DFT results

Ca₄MgIn (space group C2/m) | r2SCAN meta-GGA | electric field gradient V_zz at Mg: -0.53 ×10²¹ V/m² | η_Q(Mg): 1 | magnitude of C_Q(Mg): 2.57 MHz | highest-frequency Mg NQR line: 0.679 MHz | electric field gradient V_zz at In: 5.01 ×10²¹ V/m² | η_Q(In): 0.64